Calculated properties

orthorhombic HfCuBi in Pmma | r²SCAN+rVV10 | E above hull 41 meV/atom | cohesive energy 4.63 eV atom⁻¹ | density of states at the Fermi energy 0.51 per eV per atom | bare Sommerfeld coefficient 3.60 mJ/(mol K²) | theoretical density 11.14 g/cm^3 | SOC-corrected formation energy -0.159 eV atom⁻¹
monoclinic Ni7Al3 in C2/m | r²SCAN | E above hull 21 meV/atom | cohesive energy 4.79 eV atom⁻¹ | density of states at the Fermi energy 0.56 per eV per atom | bare Sommerfeld coefficient 13.3 mJ/(mol K²) | theoretical density 7.35 g/cm^3
tetragonal Hf2TiAl in P4/mmm | r²SCAN | E above hull 35 meV/atom | cohesive energy 5.49 eV atom⁻¹ | density of states at the Fermi energy 0.81 per eV per atom | bare Sommerfeld coefficient 7.60 mJ/(mol K²) | theoretical density 9.45 g/cm^3 | SOC-corrected formation energy -0.238 eV atom⁻¹
Ni6Zn5Sn in Cmmm | r²SCAN | E above hull 35 meV/atom | cohesive energy 3.42 eV atom⁻¹ | density of states at the Fermi energy 0.38 per eV per atom | bare Sommerfeld coefficient 10.9 mJ/(mol K²) | theoretical density 9.05 g/cm^3 | SOC-corrected formation energy -0.212 eV atom⁻¹
tetragonal VPdPt14 in P4/mmm | r²SCAN | E above hull 18 meV/atom | cohesive energy 5.67 eV atom⁻¹ | density of states at the Fermi energy 1.37 per eV per atom | bare Sommerfeld coefficient 51.7 mJ/(mol K²) | theoretical density 19.83 g/cm^3 | SOC-corrected formation energy -0.149 eV atom⁻¹
orthorhombic HfNbB3 in Cmcm | r²SCAN | E above hull 13 meV/atom | cohesive energy 7.24 eV atom⁻¹ | density of states at the Fermi energy 0.14 per eV per atom | bare Sommerfeld coefficient 1.70 mJ/(mol K²) | theoretical density 9.62 g/cm^3 | SOC-corrected formation energy -0.970 eV atom⁻¹
tetragonal Y3Ru2Tl in P4/mmm | r²SCAN | E above hull 3 meV/atom | cohesive energy 4.91 eV atom⁻¹ | density of states at the Fermi energy 0.51 per eV per atom | bare Sommerfeld coefficient 7.20 mJ/(mol K²) | theoretical density 8.41 g/cm^3 | SOC-corrected formation energy -0.426 eV atom⁻¹
hexagonal Mg14ZrZn in P-6m2 | r²SCAN | E above hull 57 meV/atom | cohesive energy 1.93 eV atom⁻¹ | density of states at the Fermi energy 0.43 per eV per atom | bare Sommerfeld coefficient 16.0 mJ/(mol K²) | theoretical density 2.36 g/cm^3
tetragonal U2Re3Si5 in P4/mnc | r²SCAN | E above hull 0.0 meV/atom | cohesive energy 6.19 eV atom⁻¹ | density of states at the Fermi energy 0.63 per eV per atom | bare Sommerfeld coefficient 15.0 mJ/(mol K²) | theoretical density 11.81 g/cm^3 | SOC-corrected formation energy -0.498 eV atom⁻¹
monoclinic In5Ga4Bi2 in C2/m | r²SCAN | E above hull 101 meV/atom | cohesive energy 2.47 eV atom⁻¹ | density of states at the Fermi energy 0.34 per eV per atom | bare Sommerfeld coefficient 8.8 mJ/(mol K²) | theoretical density 7.32 g/cm^3 | SOC-corrected formation energy 0.071 eV atom⁻¹
orthorhombic BaInSn6 in Amm2 | r²SCAN | E above hull 118 meV/atom | cohesive energy 3.16 eV atom⁻¹ | density of states at the Fermi energy 0.44 per eV per atom | bare Sommerfeld coefficient 8.24 mJ/(mol K²) | theoretical density 6.58 g/cm^3 | SOC-corrected formation energy -0.158 eV atom⁻¹
Sr2Pd6GeBi in C2/m | r²SCAN | E above hull 74 meV/atom | cohesive energy 4.00 eV atom⁻¹ | density of states at the Fermi energy 0.42 per eV per atom | bare Sommerfeld coefficient 9.8 mJ/(mol K²) | theoretical density 8.15 g/cm^3 | SOC-corrected formation energy -0.554 eV atom⁻¹
rhombohedral Mg16FeAl12 in R3m | r²SCAN | E above hull 57 meV/atom | cohesive energy 2.58 eV atom⁻¹ | density of states at the Fermi energy 0.35 per eV per atom | bare Sommerfeld coefficient 23.8 mJ/(mol K²) | theoretical density 2.28 g/cm^3
tetragonal BiInNbO6 in P4_2nm | r²SCAN | E above hull 101 meV/atom | cohesive energy 5.08 eV atom⁻¹ | density of states at the Fermi energy 0.18 per eV per atom | bare Sommerfeld coefficient 3.78 mJ/(mol K²) | theoretical density 7.14 g/cm^3 | SOC-corrected formation energy -1.894 eV atom⁻¹
tetragonal MgTa4Ru5 in P4/mmm | r²SCAN | E above hull 55 meV/atom | cohesive energy 6.92 eV atom⁻¹ | density of states at the Fermi energy 0.60 per eV per atom | bare Sommerfeld coefficient 14.0 mJ/(mol K²) | theoretical density 13.29 g/cm^3 | SOC-corrected formation energy -0.427 eV atom⁻¹
orthorhombic Fe2RhIr3 in Cmcm | r²SCAN | E above hull 38 meV/atom | cohesive energy 6.14 eV atom⁻¹ | density of states at the Fermi energy 0.59 per eV per atom | bare Sommerfeld coefficient 8.40 mJ/(mol K²) | theoretical density 16.13 g/cm^3 | SOC-corrected formation energy -0.124 eV atom⁻¹